Formula	Symmetry	Functional	Net moment [μB/formula unit]
PuInSc₂O₈	Cmmm, orthorhombic	r2SCAN	0.00